crystal  symmetry  functional  result
MgHgO$_{2}$  P3m1, No. 156  DFT (r2SCAN)  cell volume 57.74 Å³; number of formula units Z 1
Pb$_{3}$Se$_{2}$Te  P2$_{1}$/m, No. 11  DFT (PBEsol)  unit cell volume (12 atoms) 359.9 Å³
PtCuZn$_{4}$  C2/m, No. 12  hybrid DFT (HSE06)  cell volume V 168.3 Å³; number of formula units Z 2
ScFeCo$_{4}$Al$_{2}$  I4$_{1}$/amd, No. 141  DFT (PBEsol)  unit cell volume (32 atoms) 382.4 Å³; volume per atom 11.95 Å³
Li2ThBr6  P-31m  r²SCAN+D3(BJ)  unit cell volume (9 atoms) 264.4 Å³
Na$_{2}$ScRhSi$_{4}$O$_{12}$  P2/c, No. 13  DFT (r2SCAN)  unit cell volume (40 atoms) 441.2 Å³
Nb$_{3}$Ru$_{4}$Ag  I4/mmm, No. 139  optB88-vdW  volume of the unit cell 254.9 Å³; number of formula units Z 2; volume per atom 15.93 Å³
MgSnPb$_{3}$Se$_{5}$  Cm, No. 8  SevenNet-l3i5 (machine-learned potential)  unit cell volume 557.4 Å³; number of formula units Z 2
Au$_{4}$In$_{7}$Pd  P$\bar{4}$3m, No. 215  MS-PBEl  unit cell volume (12 atoms) 272.1 Å³
Sr$_{2}$Pt$_{3}$Al$_{5}$  Ibam, No. 72  DFT (r2SCAN)  unit cell volume (Z = 4) 793.6 Å³
VMoN$_{2}$  P$\bar{3}$m1, No. 164  DFT (PBEsol)  conventional cell volume 36.49 Å³; number of atoms in the cell 4
scandium orthotantalate  Cmc2$_{1}$, No. 36  DFT (PBEsol)  cell volume 303.8 Å³; number of formula units Z 4
In2Ga3P5  R3m  GFN1-xTB (tight binding)  unit cell volume (hexagonal axes) 711.2 Å³; number of formula units Z 3
beta-chromium(II) pyrophosphate  -  r²SCAN+rVV10  unit cell volume 253.7 Å³; number of formula units Z 2; volume per atom 11.53 Å³
Ni2In2Ga  P-3m1  DFT (r2SCAN)  volume of the conventional unit cell (Z = 1) 80.80 Å³
RhCu$_{2}$Al$_{3}$  Cmmm, No. 65  DFT (PBEsol)  unit-cell volume (Z = 2) 155.7 Å³